{"compound": "Y3Pd2Ga7", "space_group": "R-3m", "method": "DFT (PBEsol)", "formation enthalpy [eV/atom]": -0.7}
{"compound": "HfTi3Ta", "space_group": "P-1", "method": "r2SCAN meta-GGA", "formation enthalpy [eV/atom]": 0.1}